First-principles data

C16H15BrN2O2 (P2_1) / r²SCAN+rVV10 / nitrogen 2p occupation number per atom: 3.3 / band center ε_2p − E_VBM of occupied N states: -4.10 eV / bromine 4p occupation number per atom: 5.0 / band center ε_4p − E_VBM of occupied Br states: -2.87 eV
FePd4 (I4/m) / r2SCAN meta-GGA / iron 3d occupation number per atom: 6.3 / occupied Fe 3d band center relative to the Fermi level: -3.91 eV / palladium 4d occupation number per atom: 9.3 / occupied Pd 4d band center relative to the Fermi level: -2.80 eV
Ag3F6I2Sn (C2/m) / r2SCAN meta-GGA / silver 4d occupation number per atom: 9.8 / occupied Ag 4d band center relative to the Fermi level: -2.50 eV / tin 5s occupation number per atom: 0.5 / occupied Sn 5s band center relative to the Fermi level: -7.55 eV / tin 5p occupation number per atom: 0.7 / occupied Sn 5p band center relative to the Fermi level: -5.15 eV
Ba4Br3Ge (P2/c) / r²SCAN+rVV10 / barium 5p occupation number per atom: 5.9 / occupied Ba 5p band center relative to the Fermi level: -14.78 eV / germanium 4s occupation number per atom: 1.7 / occupied Ge 4s band center relative to the Fermi level: -7.37 eV / germanium 4p occupation number per atom: 4.4 / occupied Ge 4p band center relative to the Fermi level: -1.16 eV
Sc2RuPdGa4 (Amm2) / r2SCAN meta-GGA / scandium 3d occupation number per atom: 1.7 / occupied Sc 3d band center relative to the Fermi level: -1.98 eV / ruthenium 4d occupation number per atom: 7.5 / occupied Ru 4d band center relative to the Fermi level: -2.04 eV / palladium 4d occupation number per atom: 9.2 / occupied Pd 4d band center relative to the Fermi level: -3.85 eV
Mn2Fe3V(PO4)6 (R3) / r²SCAN+U / manganese 3d occupation number per atom: 5.1 / band center ε_3d − E_VBM of occupied Mn states: -2.12 eV / iron 3d occupation number per atom: 5.6 / band center ε_3d − E_VBM of occupied Fe states: -6.18 eV / vanadium 3d occupation number per atom: 2.8 / band center ε_3d − E_VBM of occupied V states: -5.01 eV
alpha-H2LiN / r2SCAN meta-GGA / nitrogen 2p occupation number per atom: 4.6 / band center ε_2p − E_VBM of occupied N states: -2.45 eV / hydrogen 1s occupation number per atom: 0.4 / band center ε_1s − E_VBM of occupied H states: -5.43 eV
AgSSc3 (Pnma) / r2SCAN meta-GGA / scandium 3d occupation number per atom: 1.9 / occupied Sc 3d band center relative to the Fermi level: -1.81 eV / silver 4d occupation number per atom: 9.7 / occupied Ag 4d band center relative to the Fermi level: -5.31 eV / sulfur 3p occupation number per atom: 4.7 / occupied S 3p band center relative to the Fermi level: -5.41 eV